At the r2SCAN+rVV10 level, triclinic C4H10CaN2O5 (P-1, No. 2) shows an E_above_hull of 86 meV atom⁻¹, a crystal binding energy relative to isolated atoms of 4.56 eV atom⁻¹ and a density ρ of 1.87 g/cm^3.
According to PBEsol, Ni substituting for Ir (4-fold site) in La2AgIr3Ge4 (C222) (1 in 9) has a density of states within about 0.4 eV of the Fermi energy of 0.605 states/eV per atom.
According to r2SCAN+rVV10, monoclinic Sb2Se (P2/m, No. 10) has a N(E_F) with SOC of 0.36 per eV per atom.
At the r²SCAN level, triclinic La5Rh3 (P-1, No. 2) shows a resistivity × MFP, worst axis of 41.4 ×10⁻¹⁶ Ω m².
At the r²SCAN level, Ca4N2ClI (P-6m2) (-3% uniaxial strain along [11-20], other dimensions held) shows a calculated lowest direct band-gap energy E_dir of 2.780 eV.
At the rev-vdW-DF2 level, monoclinic W2Mo2Se3Te5 (Cm, No. 8) (under 4 GPa pressure) shows a calculated lowest direct band-gap energy E_dir of 0.909 eV.
At the LDA level, orthorhombic Y2GaAu (Amm2, No. 38) shows an average volume per atom of 22.3 A^3/atom.
At the r²SCAN level, tetragonal ZrNi5P (P4/mmm, No. 123) shows a real permittivity ε′ at 633 nm of 6.7 and an Im(ε) at 633 nm of 28.